Simulation summary

r2SCAN meta-GGA gives Fe<sub>2</sub>Al<sub>2</sub>Si<sub>3</sub> (#12) a formation energy of -0.20 eV per atom.
r2SCAN+rVV10 predicts that Na<sub>6</sub>Ge<sub>2</sub>Se<sub>7</sub> (#15) has a field gradient Vzz (Ge) of 4.27 ×10²¹ V/m², a field gradient's asymmetry (Ge) of 0.27, a quadrupole coupling size (Ge) of 20.2 MHz and a highest NQR line (Ge) of 3.35 MHz.
HSE06 hybrid DFT gives a vacant As site (VAs) in As<sub>2</sub>Se<sub>3</sub> (#62) (4c site (0.05, 0.25, 0.17)) (remark: The perfect crystal gains by a distortion that a defect or a carrier set off in another calculation, so it is probably unstable at 0 K, and these numbers are for the undistorted form) a transition level above valence band (+1/-3) of 0.76 eV and a transition level below conduction band (+1/-3) of 0.52 eV.
r2SCAN meta-GGA gives the (001) surface of YMnGe (#129) (14.3 Å thin film) (remark: doubtful) a surface energy of 0.87 J/m².
r2SCAN+rVV10 predicts that Rb2SiSeS2 (C2/m) has an electron density of states mass of 1.1 m_e, an effective density of conduction states at 300 K of 2.7e+19 per cm³, a distance to the next conduction band of 0.76 eV, a hole mass of 1.9 m_e, a hole density of states mass of 1.8 m_e and an effective density of valence states at 300 K of 6.1e+19 per cm³.
r2SCAN with HSE06 band edges gives a vacant S site (VS) in CuHg<sub>2</sub>InS<sub>4</sub> (#31) (Wyckoff position 2a at (0, 0.16, 0.65), chemical potentials most favourable to the defect) (remark: further charges may be stable) a formation energy with Fermi level in mid gap of 1.16 eV.
r2SCAN+rVV10 gives BaSrPdAl (#160) an interband ε2 (0.5 eV) of 70, an interband ε2 (0.75 eV) of 40, an interband ε2 (1 eV) of 29, an interband ε2 (1.25 eV) of 22, an interband ε2 (1.5 eV) of 15 and an interband ε2 (2 eV) of 7.3.
r2SCAN+rVV10 with HSE06 band edges gives an Au interstitial (Au<sub>i</sub>) in YAuS<sub>2</sub> (#166) a unpaired electrons (charge +1) of 0.00, a unpaired electrons (charge 0) of 1 and a unpaired electrons (charge -1) of 0.00.
HSE06 hybrid DFT gives PaBr<sub>4</sub> (#141) an electronic permittivity of 4.39, a refractive index of 2.10, a birefringence of 0.152, a reflectance below the gap of 0.125 and an electronic polarisability of 19.8 Å³ per formula unit.
r2SCAN meta-GGA gives BaCuGaF<sub>6</sub> (#5) an energy above hull of 127 meV/atom, a cohesive energy of 4.48 eV/atom and a density of 4.53 g/cm³.
GGA-PBEsol predicts that the (010) surface of RhAsTe (#14) (6.2 Å thin film) has a surface energy of 1.13 J/m².
r2SCAN meta-GGA gives SrSn<sub>2</sub> (#227) a wavelength (dip in reflectance) of 410 nm and a reflectance (dip in reflectance) of 46 %.
an optimally tuned hybrid with spin-orbit coupling gives Rb<sub>2</sub>SnO<sub>2</sub> (#2) a theoretical band gap of 3.30 eV.
EAM (force field) gives FePd (Pm-3m) (remark: not the ground state) a shear modulus (Hill average) of 42.70 GPa, a Young's modulus (Hill average) of 118.2 GPa, an elastic constant C11 of 186.8 GPa, an elastic constant C12 of 162.1 GPa, an elastic constant C44 of 91.33 GPa and a Poisson's ratio (Hill average) of 0.384.
r2SCAN meta-GGA predicts that Ag3AuIn2 (Cmmm) has an interband ε2 (3 eV) of 4.8 and an interband ε2 (5 eV) of 3.3.
GGA-PBEsol gives Fe<sub>2</sub>CoSi (#216) (keeping the Fe<sub>2</sub>CoGe lattice) a lowest optical phonon at the zone centre (negative if imaginary) of 236.8 cm⁻¹.
r2SCAN meta-GGA gives SmRh<sub>4</sub>B<sub>4</sub> (#137) a shear modulus of 103 GPa, a Young's modulus of 271 GPa, a Poisson ratio of 0.31, a density of 9.49 g/cm³, a hydrostatic bulk modulus of 240 GPa and a universal anisotropy index of 0.42.
r2SCAN meta-GGA gives TaCo (C2) a density of 14.15 g/cm³, an energy above competing phases of 118 meV/atom and a cohesive energy of 6.43 eV/atom.
r2SCAN + spin-orbit coupling gives electrons in YAgSe2 (P-421m) a Seebeck coefficient at 900 K (doping 1e+18 per cm³) of -573 μV/K, a Seebeck coefficient at 900 K (doping 1e+19 per cm³) of -379 μV/K, a Seebeck coefficient at 900 K (doping 1e+20 per cm³) of -214 μV/K and a Seebeck coefficient at 900 K (doping 1e+21 per cm³) of -132 μV/K.
r2SCAN meta-GGA predicts that Sr<sub>3</sub>Mg<sub>7</sub>In<sub>4</sub> (#12) has a nearest neighbours (Mg–In) of 2.93 Å and a nearest neighbours (Sr–In) of 3.44 Å.
r2SCAN meta-GGA predicts that the (010) surface of Nd<sub>2</sub>NCl<sub>3</sub> (#60) (top layer 0.5 Cl (out of NCl), then Nd, Cl, NCl<sub>0.5</sub> (out of NCl) and Cl, from the bulk band edges) (remark: 4f levels left out) has a surface electron affinity of 2.41 eV.
r2SCAN + spin-orbit coupling gives Hf<sub>2</sub>MnCoIr<sub>2</sub>Al<sub>2</sub> (#115) a magnetic anisotropy constant of -5.44 MJ/m³, a magnetic anisotropy energy of -2.1 meV per magnetic atom and a spin magnetisation of 0.19 T.
HISS predicts that LaCu<sub>2</sub>Ga<sub>3</sub> (#191) has a volume of 17.5 Å³ per atom.
r2SCAN+rVV10 predicts that In<sub>3</sub>Sb (#47) has a plasma frequency of 7.68 eV, a rms Fermi velocity of 12.5 ×10⁵ m/s, a resistivity times mean free path of 11.1 ×10⁻¹⁶ Ω m², a lowest plasma frequency of 6.59 eV, a highest plasma frequency of 8.52 eV and a resistivity times mean free path along best axis of 9.17 ×10⁻¹⁶ Ω m².